DFT results

Ba3GaO (Pnma), (010) surface, ending in BaGa over Ba and, on the other side, ending in Ba over O | r²SCAN+rVV10 | average surface energy 0.63 J m-2 | average isotropic surface stress (positive = tensile) 0.3 N/m
Co1 Mn1 Sb1 (Fm-3m, cubic), (111) surface plane, outermost layer 4 Mn, subsurface Co and, on the other side, outermost layer Co, subsurface 4 Sb | r²SCAN | average surface energy 1.27 J m-2 | average isotropic surface stress (positive = tensile) 0.6 N/m
Ag1 Sn1 Y1 (P6₃mc, hexagonal), (0001) surface plane, outermost layer half a plane of Y, subsurface Ag and, on the other side, outermost layer half a plane of Y, subsurface Sn | r²SCAN | average surface energy 1.34 J m-2 | average isotropic surface stress (positive = tensile) -0.1 N/m
Zr6CuO (P-1), (010) surface, ending in Cu over Zr and, on the other side, ending in Zr over Zr and Zr | r²SCAN | average surface energy 1.78 J m-2 | average isotropic surface stress (positive = tensile) 1.1 N/m
Ga2 Ir1 Rh1 Sr1 (I-4m2, tetragonal), (101) surface plane, outermost layer Ga, subsurface Ir and, on the other side, outermost layer Ga, subsurface Rh | r²SCAN | average surface energy 1.47 J m-2 | average isotropic surface stress (positive = tensile) 0.1 N/m
Ag2 Ni1 O4 Rh1 (P2/m, monoclinic), (100) surface plane, outermost layer O, subsurface AgRh and, on the other side, outermost layer O, subsurface AgNi | r²SCAN | average surface energy 0.99 J m-2 | average isotropic surface stress (positive = tensile) 0.7 N/m
C15 HfW₂, (110) surface plane, outermost layer W, subsurface HfW and, on the other side, outermost layer HfW, subsurface W | r²SCAN | average surface energy 3.33 J m-2 | average isotropic surface stress (positive = tensile) 2.9 N/m
Cl12 Sc7 (R3, rhombohedral), (10-10) surface plane, outermost layer Cl, subsurface Cl, Cl, Sc (out of ScCl), Cl, Sc, Cl, ScCl and Sc and, on the other side, outermost layer Cl, subsurface Cl, Cl (out of ScCl), Sc, Cl, Sc, Cl, Cl, Sc and Sc | r²SCAN | average surface energy 0.22 J m-2 | average isotropic surface stress (positive = tensile) -0.1 N/m
C1 Cr3 Ta3 (Fd-3m, cubic), (110) surface plane, outermost layer half a plane of Cr, subsurface 2 Ta and, on the other side, outermost layer half a plane of Cr, subsurface Ta₂Cr₃C | r²SCAN | average surface energy 3.41 J m-2 | average isotropic surface stress (positive = tensile) 2.8 N/m
Sb2 Se1 (P-3m1, trigonal), (0001) surface plane, outermost layer Sb, subsurface Sb and Sb and, on the other side, outermost layer Se, subsurface Sb | r²SCAN+rVV10 | average surface energy 0.21 J m-2 | work of cleavage 25.7 meV/Å² | average isotropic surface stress (positive = tensile) 0.6 N/m
Br12 C1 Sc7 (R3, rhombohedral), (11-20) surface plane, outermost layer Br, subsurface Br and Br | r²SCAN+rVV10 | average surface energy 0.26 J m-2 | average isotropic surface stress (positive = tensile) 0.0 N/m
L12 LaPd₃, (110) surface plane, outermost layer LaPd, subsurface 2 Pd and, on the other side, outermost layer 2 Pd, subsurface LaPd | r²SCAN | average surface energy 1.43 J m-2 | average isotropic surface stress (positive = tensile) 0.8 N/m
tetragonal strontium zirconate (I4/mcm, tetragonal), (110) surface plane, outermost layer Sr₂O₂, subsurface O and, on the other side, outermost layer O, subsurface Zr₂O₂ | r²SCAN | average surface energy 1.21 J m-2 | occupied surface-state level above the bulk VBM 0.70 eV | unoccupied surface-state depth (Ec − Ess) 0.32 eV | average isotropic surface stress (positive = tensile) 1.0 N/m
Sr3Ta4O12 (Im-3), (110) surface, ending in half a plane of O over Sr2Ta2O2, 4 O and SrTa2O2 and, on the other side, ending in half a plane of O over SrTa2O2, 4 O and Sr2Ta2O2 | r²SCAN | average surface energy 1.60 J m-2 | average isotropic surface stress (positive = tensile) 1.1 N/m
MAX-phase Ta₂GaC, (10-10) surface plane, outermost layer 2 C, subsurface Ta₂Ga and, on the other side, outermost layer Ta₂Ga, subsurface Ta₂Ga | r²SCAN | average surface energy 2.78 J m-2 | average isotropic surface stress (positive = tensile) 1.5 N/m
Ca1 Ga1 Ir2 La1 (Imm2, orthorhombic), (011) surface plane, outermost layer half a plane of Ga, subsurface Ir and Ca and, on the other side, outermost layer half a plane of Ga, subsurface Ir and La | r²SCAN | average surface energy 1.16 J m-2 | average isotropic surface stress (positive = tensile) 0.5 N/m
Ga7 La2 Pd1 (P4mm, tetragonal), (001) surface plane, outermost layer La, subsurface Ga and, on the other side, outermost layer Ga, subsurface 2 Ga | r²SCAN | average surface energy 1.16 J m-2 | average isotropic surface stress (positive = tensile) 0.6 N/m
germanium ditelluride (I-42d, tetragonal), (001) surface plane, outermost layer half a plane of Ge, subsurface 2 Te | r²SCAN+rVV10 | average surface energy 0.37 J m-2 | average isotropic surface stress (positive = tensile) 0.5 N/m
cubic iron diselenide, (111) surface plane, outermost layer half a plane of Fe, subsurface Se | r²SCAN | average surface energy 1.20 J m-2 | occupied surface-state level above the bulk VBM 0.49 eV | average isotropic surface stress (positive = tensile) -0.9 N/m
ordered Mg₀.₂Hg₀.₈S (I-4m2, tetragonal), (001) surface plane, outermost layer half a plane of Hg, subsurface S, Hg, S, Hg, S and Hg and, on the other side, outermost layer half a plane of Hg, subsurface S and Mg | r²SCAN+rVV10 | average surface energy 0.34 J m-2 | average isotropic surface stress (positive = tensile) 0.1 N/m
As12 Ni16 Y5 Zr3 (P-62m, hexagonal), (11-20) surface plane, outermost layer Y₂Ni₃, subsurface ZrAs₂ and, on the other side, outermost layer 2 Ni, subsurface 2 Y | r²SCAN | average surface energy 1.45 J m-2 | average isotropic surface stress (positive = tensile) -0.6 N/m
Hf2 Mg1 Pt2 (P4/mbm, tetragonal), (110) surface plane, outermost layer 2 Mg, subsurface Hf and, on the other side, outermost layer Hf, subsurface Pt | r²SCAN | average surface energy 1.86 J m-2 | average isotropic surface stress (positive = tensile) 0.7 N/m
Al8 Ce1 Cr4 (I4/mmm, tetragonal), (110) surface plane, outermost layer 2 Cr, subsurface 2 Al and, on the other side, outermost layer 2 Al, subsurface 2 Al and CeCr₂ | r²SCAN | average surface energy 1.72 J m-2 | average isotropic surface stress (positive = tensile) 1.0 N/m
Cr3 Cu2 Ge1 S8 (R-3m, rhombohedral), (01-12) surface plane, outermost layer half a plane of Cu, subsurface Cr₂S₄ and, on the other side, outermost layer half a plane of Cu, subsurface CrGeS₄ | r²SCAN | average surface energy 0.69 J m-2 | average isotropic surface stress (positive = tensile) 0.5 N/m